Simulation summary

AlTi [P6₃/mmc] was studied in EAM (force field), where its unit-cell volume equals 69.84 Å³ and its number of formula units Z equals 2.

Within PBEsol, scheelite-type scandium vanadate [I4₁/a] is found to have a unit-cell volume of 246.7 Å³ and a number of atoms in the cell of 24.

Ti₄NbN₅ [I4/m] was studied in PBE, where its unit-cell volume (20 atoms) equals 197.0 Å³ and its volume per atom equals 9.850 Å³.

TmNiIr [Imma] was studied in r²SCAN, where its unit-cell volume (12 atoms) equals 190.8 Å³.

Within r²SCAN, Cu₂PdF₆ [P2₁/c] is found to have a unit-cell volume of 219.8 Å³ and a number of atoms in the cell of 18.

Within r²SCAN, YAl₂C₂ [P-3m1] is found to have a unit-cell volume (Z = 1) of 63.95 Å³.

Within PBE, cesium hexafluorobismuthate (CsBiF₆) [R-3] is found to have a unit-cell volume (hexagonal axes) of 498.9 Å³, a number of atoms in the cell of 24 and a volume per atom of 20.79 Å³.

Fe3Pt2Ni [P4/mmm] was studied in WC (remark: not the ground state), where its unit-cell volume equals 77.88 Å³, its number of formula units Z equals 1 and its volume per atom equals 12.98 Å³.

Pt₅Zn [P4/mmm] was studied in PBEsol, where its unit-cell volume (Z = 1) equals 88.12 Å³.

Within PBEsol, MgSnZn₂O₄ [Cm] is found to have a unit-cell volume of 206.5 Å³ and a number of atoms in the cell of 16.

Ti4Ta5Ru9 [P-3m1] was studied in PBE, where its unit-cell volume equals 277.2 Å³ and its number of formula units Z equals 1.

Within r²SCAN, Au3Sb [Cmcm] is found to have a unit-cell volume of 317.1 Å³ and a number of formula units Z of 4.

KBiHf₂O₆ [I-42m] was studied in PBEsol, where its unit-cell volume (Z = 2) equals 265.8 Å³ and its volume per atom equals 13.29 Å³.

chalcopyrite copper gallium sulfide was studied in PET-OMat-S (machine-learned potential), where its unit-cell volume (16 atoms) equals 305.8 Å³ and its volume per atom equals 19.11 Å³.

CsMnC₃N₃ [Fm-3m] was studied in PBEsol, where its unit-cell volume (64 atoms) equals 988.9 Å³ and its volume per atom equals 15.45 Å³.

Within r²SCAN, YTiGe [P4/nmm] is found to have a unit-cell volume (6 atoms) of 126.0 Å³.

CoNiAu₂Sn₈ [I4/mmm] was studied in PBEsol, where its unit-cell volume (Z = 2) equals 529.1 Å³.

Within PET-OMAD-S (machine-learned potential), Y₂CuAl [Fm-3m] is found to have a unit-cell volume (Z = 4) of 349.7 Å³.

Within PBEsol, LaNiSi [I41md] is found to have a unit-cell volume of 236.7 Å³ and a number of formula units Z of 4.

Within PBEsol, ZrTi₂GeO₈ [Pm] is found to have a unit-cell volume (Z = 1) of 205.5 Å³.

LuIn₇Ga₂₄O₄₈ [Cm] was studied in B3LYP, where its unit-cell volume equals 1960 Å³, its number of formula units Z equals 2 and its volume per atom equals 12.25 Å³.

Within r²SCAN, strontium digallide (SrGa₂) [P6/mmm] is found to have a unit-cell volume of 76.92 Å³ and a number of formula units Z of 1.

NbMoSi [Pnma] was studied in r²SCAN, where its unit-cell volume equals 185.8 Å³, its number of formula units Z equals 4 and its volume per atom equals 15.48 Å³.

Within HSE06, InAl₄SbAs₄ [R3m] is found to have a unit-cell volume (hexagonal axes, 30 atoms) of 757.0 Å³ and a volume per atom of 25.23 Å³.

PbPtF₆ [R-3m] was studied in SevenNet-l3i5 (machine-learned potential), where its unit-cell volume (hexagonal axes, 24 atoms) equals 343.9 Å³ and its volume per atom equals 14.33 Å³.

thenardite-type cadmium orthosilicate was studied in BLYP, where its unit-cell volume (56 atoms) equals 756.0 Å³.

Within PET-OMat-S (machine-learned potential), HfNbCN [P4/mmm] is found to have a unit-cell volume of 46.75 Å³ and a number of formula units Z of 1.

La2ZnMnO6 [R-3] was studied in r²SCAN, where its unit-cell volume (hexagonal axes, 30 atoms) equals 353.4 Å³ and its volume per atom equals 11.78 Å³.

In₃Ga₂Al₃N₈ [Pm] was studied in r²SCAN, where its unit-cell volume (16 atoms) equals 199.5 Å³ and its volume per atom equals 12.47 Å³.

Within SevenNet-0 (machine-learned potential), Sn₄GeSi₇ [Cm] is found to have a unit-cell volume of 598.3 Å³ and a number of formula units Z of 2.

Nb₅N₆ [P6₃/mcm] was studied in revTPSS, where its unit-cell volume (22 atoms) equals 243.3 Å³ and its volume per atom equals 11.06 Å³.

BeMn2S4 [Fd-3m] was studied in r²SCAN, where its unit-cell volume equals 943.6 Å³ and its number of atoms in the cell equals 56.